As measured, MoNiP (P-62m) has a density of 8.26 g/cm³ (ordered Fe2P (C22) type, measured density). Calculations on MoNiP [P-62m] with r2SCAN yield a density of 8.47 g/cm³, an energy above competing phases of -43 meV/atom, a cohesive energy of 5.14 eV/atom and a states at Fermi level of 0.79 per eV per atom.

Calculations on substitutional B on the Ga or In site at the In0.5Ga0.5P/GaAs(001) heterointerface (1.56×10¹⁴ per cm²) with r2SCAN yield an energy relative to the main interface site (in place of In, in the interior of In0.5Ga0.5P) of 0.12 eV and an energy relative to the main interface site (in place of Ga, in the interior of In0.5Ga0.5P) of 0.07 eV.

Calculations on the (001) Mg3Pd4Ga surface [I4/mmm] (terminated by 2 Pd, with MgGa beneath) with r2SCAN yield a work function of 4.67 eV.

With r2SCAN, we obtain for BiScIrO6 [P-31c] (at 600 K) a cubic forces at classical thermal displacements percent of harmonic of 23, a four phonon percent of heat carrying phonons scattering of 19 and a tunnelling percent of conductivity of 35.